Calculated properties

Q: What does HSE06+D3 give for Al2Si2P3Br3 (P31m)?
A: The volume of the conventional unit cell (10 atoms) is 276.8 Å³ and the volume per atom is 27.68 Å³.

Task: estimate the hybrid DFT (HSE06) result for Cs2LiAlCl6 (Fm-3m).
Answer: volume of the unit cell 1044 Å³ and number of formula units Z 4

Q: What does hybrid DFT (HSE06) give for NdNiSi3 (I4mm)?
A: The volume of the conventional unit cell (Z = 2) is 163.0 Å³.

Q: What does SOGGA11 give for Hf3P4 (C2/m)?
A: The unit cell volume (14 atoms) is 295.2 Å³ and the volume per atom is 21.08 Å³.